r²SCAN run on Ba2HoRuO6 (Fm-3m) finished: Curie–Weiss temperature excluding 4f moments = -272 K